{"formula": "BaCaPd", "sg": "P21/m", "xc": "r²SCAN", "conventional cell volume (6 atoms) [Å³]": 206.3}
{"formula": "Al3 Ga1 In1 P7 Y2", "sg": "Cm", "xc": "r²SCAN", "cell volume (28 atoms) [Å³]": 668.2}
{"formula": "bcc Hf", "xc": "WC", "unit-cell volume (2 atoms) [Å³]": 42.91, "volume per atom [Å³]": 21.45}
{"formula": "Ga1 Li1 Mg1", "sg": "P4/nmm", "xc": "r²SCAN", "unit cell volume [Å³]": 110.1, "number of atoms in the cell": 6}
{"formula": "N5 Ta4", "sg": "I4/m", "xc": "PBE", "unit cell volume [Å³]": 204.0, "number of formula units Z": 2}
{"formula": "WRu2Al", "sg": "P4/mmm", "xc": "PBE", "volume of the conventional unit cell [Å³]": 56.95, "number of atoms in the cell": 4, "volume per atom [Å³]": 14.24}
{"formula": "Ga3 V1 Zn3", "sg": "R-3m", "xc": "r²SCAN", "cell volume V (hexagonal axes) [Å³]": 326.3, "number of formula units Z": 3}
{"formula": "CoAg2Cu", "sg": "P2/m", "xc": "MACE-MPA-0 (machine-learned potential)", "cell volume (Z = 1) [Å³]": 59.90}
{"formula": "rocksalt CsCl", "xc": "PET-OMAD-S (machine-learned potential)", "volume of the conventional unit cell [Å³]": 326.9, "number of atoms in the cell": 8, "volume per atom [Å³]": 40.87}
{"formula": "In4 O9 Sc2", "sg": "Cm", "xc": "SevenNet-0 (machine-learned potential)", "cell volume (Z = 2) [Å³]": 370.8}
{"formula": "Ca1 Hf2 O6 Sr1", "sg": "P4/mmm", "xc": "MACE-MPA-0+D3(BJ) (machine-learned potential)", "unit cell volume [Å³]": 137.9, "number of formula units Z": 1}
{"formula": "ordered BaZn0.5Mg0.5", "sg": "Imm2", "xc": "LDA", "unit cell volume [Å³]": 250.1, "number of atoms in the cell": 8}
{"formula": "Co3 Hf2 Ni1 Si4", "sg": "C222", "xc": "HISS", "unit cell volume (20 atoms) [Å³]": 257.9}
{"formula": "Cr1 Ni1 O3", "sg": "R3c", "xc": "r²SCAN+rVV10", "volume of the conventional unit cell (hexagonal axes, 30 atoms) [Å³]": 276.6}
{"formula": "CrMnFe4As2", "sg": "P21/m", "xc": "r²SCAN", "volume of the unit cell [Å³]": 223.5, "number of atoms in the cell": 16}
{"formula": "As2 In5 P1 Sb2", "sg": "R3m", "xc": "PET-MAD-S 1.6 (machine-learned potential)", "unit cell volume (hexagonal axes) [Å³]": 910.3, "number of formula units Z": 3}
{"formula": "B2 IrAl", "sg": "Pm-3m", "xc": "LDA", "unit-cell volume [Å³]": 26.40, "number of atoms in the cell": 2}
{"formula": "Pt1 Si1", "sg": "P213", "xc": "r²SCAN", "unit cell volume (8 atoms) [Å³]": 120.1}
{"formula": "Bi1 La2 Te1", "sg": "Pmmm", "xc": "PET-OMat-S (machine-learned potential)", "unit cell volume (4 atoms) [Å³]": 142.0}
{"formula": "Tl2AgIrCl6", "sg": "P-3m1", "xc": "PBEsol", "cell volume (Z = 1) [Å³]": 270.1, "volume per atom [Å³]": 27.01}
{"formula": "C14 Laves phase TaCo2", "xc": "EAM (force field)", "volume of the conventional unit cell (Z = 4) [Å³]": 156.2}
{"formula": "Ca2Au", "sg": "C2/m", "xc": "r²SCAN", "unit cell volume (Z = 4) [Å³]": 370.9, "volume per atom [Å³]": 30.91}
{"formula": "Zr18Co5Sn4", "sg": "Pm", "xc": "r²SCAN", "conventional cell volume (27 atoms) [Å³]": 556.5}
{"formula": "Ge3 La1 Rh1", "sg": "Fmm2", "xc": "HSE06", "volume of the unit cell (20 atoms) [Å³]": 392.9}